{"compound": "Mg2V2O7", "space_group": "P-1", "system": "N on O's site, site 2i at 0.29 0.58 0.04", "method": "r²SCAN with HSE06 band edges", "remark": "further charges may be stable", "full width at half maximum of the emission band at 300 K for electron capture at charge 0 [eV]": 0.71}
{"compound": "M-LiTa3O8", "system": "interstitial H (H_i)", "method": "DD-RSH-CAM", "emission bandwidth at 300 K for hole capture by a center of charge 0 [eV]": 0.62}
{"compound": "Zn3BeTe4 (zinc beryllium telluride)", "space_group": "P-43m", "system": "Te-on-Zn antisite defect (Te_Zn)", "method": "r²SCAN+rVV10 with HSE06 band edges", "emission bandwidth at 300 K for hole capture by a center of charge -1 [eV]": 0.48}
{"compound": "ceria (CeO2)", "space_group": "Fm-3m", "system": "C substitutional on O (C_O)", "method": "r²SCAN with HSE06 band edges", "remark": "further charges may be stable", "emission bandwidth at 300 K for hole capture by a center of charge -1 [eV]": 0.43}